Computed values

We ran PBEsol+DMFT on FeNbScGe<sub>2</sub> (space group C2/m) and found that its Sommerfeld constant is 11.735 mJ/(mol K²).

We ran PBEsol+DMFT on PbPd<sub>7</sub> (space group Fm-3m) and found that its Sommerfeld constant is 17.776 mJ/(mol K²).

We ran PBEsol+DMFT on MoTiHf<sub>4</sub> (space group Amm2) (P = 2 GPa) and found that its Sommerfeld constant is 17.700 mJ/(mol K²).

When Co7Al (space group Fm-3m) (+1.5% uniaxial strain along [001]) is calculated with PBEsol+DMFT, the Sommerfeld constant is 83.52 mJ/(mol K²).

We ran PBEsol+DMFT on Ni<sub>4</sub>PtPdB<sub>2</sub> (space group Pm) and found that its Sommerfeld constant is 15.152 mJ/(mol K²).

We ran PBEsol+DMFT on Fe<sub>4</sub>LaCaSi<sub>4</sub> (space group P4/mmm) (at the lattice parameters of CaLaFe<sub>4</sub>Ge<sub>4</sub>) and found that its Sommerfeld constant is 34.88 mJ/(mol K²).

When CoPt3Al4 (space group R3) is calculated with PBEsol+DMFT, the Sommerfeld constant is 17.856 mJ/(mol K²).

When the (100) surface of TaCo5 (space group Cmmm) (3.6 Å film) is calculated with PBEsol+DMFT, the Sommerfeld constant is 165.06 mJ/(mol K²).

We ran PBEsol+DMFT on Cr3W3B8 (space group P-1) and found that its Sommerfeld constant is 24.99 mJ/(mol K²).

When CuCo<sub>2</sub>Ca<sub>2</sub> (space group Immm) is calculated with PBEsol+DMFT, the Sommerfeld constant is 32.635 mJ/(mol K²).

When HfZrV2Se8 (space group P2/m) (at 3 GPa) is calculated with PBEsol+DMFT, the Sommerfeld constant is 47.23 mJ/(mol K²).

When Fe7Cr6 (space group R-3m) (+1% biaxial strain in the (0001) plane) is calculated with PBEsol+DMFT, the Sommerfeld constant is 79.73 mJ/(mol K²).

We ran PBEsol+DMFT on Cu<sub>2</sub>MoTi (space group Imm2) and found that its Sommerfeld constant is 14.972 mJ/(mol K²).

We ran PBEsol+DMFT on Ni<sub>4</sub>CoSr (space group P-6m2) and found that its Sommerfeld constant is 104.22 mJ/(mol K²).

When GaIn<sub>5</sub>Co<sub>8</sub>Cu<sub>2</sub> (space group I4/mmm) is calculated with PBEsol+DMFT, the Sommerfeld constant is 79.63 mJ/(mol K²).

When NiPtMo<sub>2</sub> (space group Pmm2) is calculated with PBEsol+DMFT, the Sommerfeld constant is 9.512 mJ/(mol K²).